{"compound": "P42/mnm SnO2(101) on R3m KBrO3(11-20)", "method": "r²SCAN+rVV10", "work of separation [J/m²]": 0.917, "shortest distance across [Å]": 2.11, "interface dipole [eV]": 1.69}
{"compound": "F8OPSb", "space_group": "#14", "method": "r²SCAN+rVV10", "electrons per atom (filled shells, O 2p)": 5.0, "band centre from the valence band top (filled shells, O 2p) [eV]": -2.33, "electrons per atom (filled shells, F 2p)": 5.5, "band centre from the valence band top (filled shells, F 2p) [eV]": -2.29}
{"compound": "Cs2S2", "space_group": "#71", "method": "r²SCAN+rVV10", "electron density of states mass [m_e]": 1.1, "effective density of conduction states at 300 K [per cm³]": 2.8e+19, "distance to the next conduction band [eV]": 1.14, "hole mass [m_e]": 1.7, "hole density of states mass [m_e]": 1.6, "effective density of valence states at 300 K [per cm³]": 5.3e+19}
{"compound": "SiGe(001) covered by Ni3Si", "method": "r²SCAN with HSE06 band edges", "electron barrier [eV]": 0.741, "hole barrier [eV]": 0.293}
{"compound": "Fr2K2OCl2", "space_group": "I4/mmm", "method": "r²SCAN", "formation energy [eV/atom]": -1.8}
{"compound": "(101)-oriented La2O2Sn3Y4 surface", "space_group": "#139", "system": "9.1-Å-thick slab", "method": "GGA-PBEsol", "work function [eV]": 2.6}
{"compound": "tetragonal PbClF(001)/cuprite Cu2O(110)", "method": "r²SCAN+rVV10", "shortest distance across [Å]": 2.18}
{"compound": "(113)-oriented AgBiS2 surface", "space_group": "#123", "method": "r²SCAN+rVV10", "remark": "perhaps lowered by a distortion", "surface energy [J/m2]": 0.5}
{"compound": "Ca2SiTe4", "space_group": "#62", "method": "r²SCAN+rVV10 shifted to the HSE06 gap", "calculated onset above band gap [eV]": 0.48, "onset of direct absorption at 10 per μm [eV]": 2.99, "direct absorption at 589 nm [per μm]": 0.00, "efficiency of an ideal solar cell 0.5 μm thick by direct absorption [%]": 9.1}
{"compound": "Fe3Si", "space_group": "Pm-3n", "method": "PBEsol+DMFT at 600 K with a fixed double counting", "magnetic ions' share of the states at the poorer edge of the gap by DMFT, taken as 0 if there is no gap or a wide band sets it [%]": 0.00}
{"compound": "La3Pt2Pd2Ge4", "space_group": "Immm", "system": "neutral La vacancy (14-fold site), 33-atom cell", "method": "r²SCAN", "mean outward shift of the defect site's first shell of neighbours [Å]": -0.010, "largest shift of a host atom [Å]": 0.075}
{"compound": "YRuCu", "space_group": "Cmcm", "method": "r²SCAN", "states at the Fermi level per eV per atom of its element (Y 4d)": 0.64, "states at the Fermi level per eV per atom of its element (Ru 4d)": 0.78, "states at the Fermi level per eV per atom of its element (Cu 3d)": 0.097}